DFT results

## ZnF2 (Pnma)
DFT (r2SCAN) results
magnetic moment: 0.00 μB per formula unit

## Mg2SrO3 (Immm)
PBE0 results
magnetic moment: 0.00 μB per formula unit

## CaAg3Li4F12 (Im-3)
DFT (r2SCAN) results
magnetic moment: 3.0 μB per formula unit

## FeRh2Si (I4/mmm)
DFT (r2SCAN) results
magnetic moment: 4.11 μB per formula unit

## Ra2RbSbBr2 (P-3m1)
r²SCAN+rVV10 results
magnetic moment: 0.00 μB per formula unit

## MnRh2Sb (I4/mmm)
DFT (LDA) results
magnetic moment: 4.04 μB per formula unit

## (H3O)Br·H2O (Cm)
r²SCAN+rVV10 results
magnetic moment: 0.00 μB per formula unit

## CrInBa2N4 (C2/m)
DFT (r2SCAN) results
magnetic moment: 0.00 μB per formula unit